Simulation summary

Within r2SCAN, Ta4Au (space group Fmmm) is found to have a shear modulus G of 49.6 GPa, a Young modulus of 137 GPa, a Poisson coefficient of 0.39, a calculated density of 17.2 g/cm³, a bulk modulus (K) of 198 GPa and a Ranganathan–Ostoja-Starzewski anisotropy index of 1.7.

BaPtGa6 (space group P4/mmm) was studied in r2SCAN, where its shear modulus G equals 36.9 GPa, its Young modulus equals 95.0 GPa, its Poisson coefficient equals 0.29, its calculated density equals 7.72 g/cm³, its bulk modulus (K) equals 74.5 GPa and its Ranganathan–Ostoja-Starzewski anisotropy index equals 0.10.

K2SnS3 (space group P-1) was studied in r2SCAN+rVV10, where its shear modulus G equals 9.4 GPa, its Young modulus equals 24.4 GPa, its Poisson coefficient equals 0.29, its calculated density equals 2.78 g/cm³, its bulk modulus (K) equals 19.0 GPa and its Ranganathan–Ostoja-Starzewski anisotropy index equals 1.4.

Cr2Rh3Ir3 (space group P-6m2) was studied in r2SCAN, where its shear modulus G equals 139 GPa, its Young modulus equals 354 GPa, its Poisson coefficient equals 0.28, its calculated density equals 15.1 g/cm³, its bulk modulus (K) equals 267 GPa and its Ranganathan–Ostoja-Starzewski anisotropy index equals 0.36.

PbFCl-type CaHCl (space group P4/nmm) was studied in r2SCAN+rVV10, where its shear modulus G equals 31 GPa and its Young modulus equals 78 GPa.

Mg3Ni4ScTi8O24 (space group R3) was studied in r2SCAN, where its shear modulus G equals 86 GPa and its Young modulus equals 224 GPa.

Within r2SCAN, Nb3Al2C (space group P4132) is found to have a shear modulus G of 124 GPa and a Young modulus of 308 GPa.

Within r2SCAN+rVV10, Ba3BiTe (space group P21/m) is found to have a shear modulus G of 10.5 GPa, a Young modulus of 27.1 GPa, a Poisson coefficient of 0.30, a calculated density of 5.07 g/cm³, a bulk modulus (K) of 21.6 GPa and a Ranganathan–Ostoja-Starzewski anisotropy index of 2.4.

SrLa2GeN (space group P4/mmm) was studied in r2SCAN+rVV10, where its shear modulus G equals 44.2 GPa, its Young modulus equals 109 GPa, its Poisson coefficient equals 0.24, its calculated density equals 5.90 g/cm³, its bulk modulus (K) equals 69.2 GPa and its Ranganathan–Ostoja-Starzewski anisotropy index equals 0.22.

InGaF4 (space group C2/c) was studied in r2SCAN, where its shear modulus G equals 22.2 GPa, its Young modulus equals 56.3 GPa, its Poisson coefficient equals 0.27, its calculated density equals 5.07 g/cm³, its bulk modulus (K) equals 40.3 GPa and its Ranganathan–Ostoja-Starzewski anisotropy index equals 3.1.

Sr2FeAsO6 (space group Fm-3m) was studied in r2SCAN+U, where its shear modulus G equals 112 GPa, its Young modulus equals 278 GPa, its Poisson coefficient equals 0.24, its calculated density equals 5.86 g/cm³, its bulk modulus (K) equals 177 GPa and its Ranganathan–Ostoja-Starzewski anisotropy index equals 0.16.

Within r2SCAN, YZr5In6 (space group Immm) is found to have a shear modulus G of 49.0 GPa, a Young modulus of 125 GPa, a Poisson coefficient of 0.27, a calculated density of 7.56 g/cm³, a bulk modulus (K) of 90.6 GPa and a Ranganathan–Ostoja-Starzewski anisotropy index of 0.83.

Within r2SCAN+rVV10, Ag3In2GaSe6 (space group C2) is found to have a shear modulus G of 13.0 GPa, a Young modulus of 36.1 GPa, a Poisson coefficient of 0.39, a calculated density of 5.72 g/cm³, a bulk modulus (K) of 54.8 GPa and a Ranganathan–Ostoja-Starzewski anisotropy index of 0.88.

Within r2SCAN, Na6ZnF8 (space group Fm-3m) is found to have a shear modulus G of 30.0 GPa, a Young modulus of 74.6 GPa, a Poisson coefficient of 0.24, a calculated density of 3.07 g/cm³, a bulk modulus (K) of 48.3 GPa and a Ranganathan–Ostoja-Starzewski anisotropy index of 0.14.

Within PBEsol, Ca2Th3Ge3 (space group P6_3/mcm) is found to have a shear modulus G of 33 GPa and a Young modulus of 86 GPa.

Within r2SCAN, MgAg9Zn2 (space group P4/mmm) is found to have a shear modulus G of 28.8 GPa, a Young modulus of 78.6 GPa, a Poisson coefficient of 0.37, a calculated density of 9.26 g/cm³, a bulk modulus (K) of 97.9 GPa and a Ranganathan–Ostoja-Starzewski anisotropy index of 2.1.

Within r2SCAN, GdWO4Cl (space group C2/m) is found to have a shear modulus G of 19.9 GPa, a Young modulus of 54.9 GPa, a Poisson coefficient of 0.38, a calculated density of 5.83 g/cm³, a bulk modulus (K) of 73.8 GPa and a Ranganathan–Ostoja-Starzewski anisotropy index of 8.8.

Ta2Cr4Si5 (space group Ibam) was studied in PBEsol, where its shear modulus G equals 137 GPa and its Young modulus equals 343 GPa.

La7In3 (space group Immm) was studied in r2SCAN, where its shear modulus G equals 19.3 GPa, its Young modulus equals 50.2 GPa, its Poisson coefficient equals 0.30, its calculated density equals 6.70 g/cm³, its bulk modulus (K) equals 41.8 GPa and its Ranganathan–Ostoja-Starzewski anisotropy index equals 0.82.

TlGeF3 (space group P1) was studied in r2SCAN+rVV10, where its shear modulus G equals 6 GPa and its Young modulus equals 15 GPa.

Within r2SCAN, Hf2Ta2VAlC4 (space group P6_3/mmc) is found to have a shear modulus G of 160 GPa and a Young modulus of 384 GPa.

Cs3Zr2I9 (space group P6_3/mmc) was studied in r2SCAN+rVV10, where its shear modulus G equals 6.9 GPa, its Young modulus equals 17.8 GPa, its Poisson coefficient equals 0.29, its calculated density equals 4.84 g/cm³, its bulk modulus (K) equals 14.1 GPa and its Ranganathan–Ostoja-Starzewski anisotropy index equals 0.56.

lanthanum ditelluride (space group P4/nmm) was studied in r2SCAN+rVV10, where its shear modulus G equals 28.0 GPa, its Young modulus equals 72.4 GPa, its Poisson coefficient equals 0.29, its calculated density equals 6.86 g/cm³, its bulk modulus (K) equals 58.5 GPa and its Ranganathan–Ostoja-Starzewski anisotropy index equals 0.24. As measured, it has a density of 6.82 g/cm³ (Fe2As structure).

TaGe (space group P2_13) was studied in r2SCAN, where its shear modulus G equals 99 GPa and its Young modulus equals 252 GPa.